{"formula": "Ca2AgCoF8", "sg": "Cmmm", "xc": "r2SCAN+U", "remark": "metallic, and in good metals electrons carry most of the heat", "bulk over shear modulus": 2.92, "longitudinal sound speed [km/s]": 5.16, "transverse sound speed [km/s]": 2.50, "mean sound speed [km/s]": 2.81, "Debye temperature [K]": 343, "minimum lattice thermal conductivity [W/(m K)]": 0.95}
{"formula": "Na2MnGe2Se6", "sg": "I4/mcm, tetragonal", "case": "temp. 300 K", "xc": "r2SCAN+rVV10", "median speed (heat carriers along the best direction) [km/s]": 1.8, "median lifetime (heat carriers along the best direction) [ps]": 8.8}
{"formula": "ZrMo3Fe8", "sg": "P3m1", "xc": "r²SCAN", "net moment [μB/atom]": 1.7}
{"formula": "ZnTiNb2O8", "sg": "Cm, monoclinic", "xc": "r²SCAN", "calculated band gap [eV]": 2.7}
{"formula": "Ag2CuGeTe4", "sg": "I-4, tetragonal", "xc": "r2SCAN+rVV10", "states at the Fermi level per eV per atom of its element (Ag 4d)": 0.24, "states at the Fermi level per eV per atom of its element (Cu 3d)": 0.53, "states at the Fermi level per eV per atom of its element (Ge 4s)": 0.015, "states at the Fermi level per eV per atom of its element (Ge 4p)": 0.064, "states at the Fermi level per eV per atom of its element (Te 5s)": 0.008, "states at the Fermi level per eV per atom of its element (Te 5p)": 0.86}
{"formula": "amorphous Ge0.38Sb0.3Te0.06S0.26", "xc": "r2SCAN with HSE06's shift", "remark": "a learned potential made the glass", "refractive index at 1550 nm": 4.595}
{"formula": "Ba2HfO2S2", "sg": "I4/mmm, tetragonal", "case": "temp. 300 K", "xc": "r²SCAN", "frequency below which heat is carried in 100 nm grains (50%) [cm-1]": 91, "frequency below which heat is carried in 100 nm grains (90%) [cm-1]": 305}
{"formula": "Sm2AlGe3", "sg": "Pnma, orthorhombic", "xc": "r²SCAN", "mean Bader charge (Sm) [e]": 1.46, "mean Bader charge (Al) [e]": 1.48, "mean Bader charge (Ge) [e]": -1.46}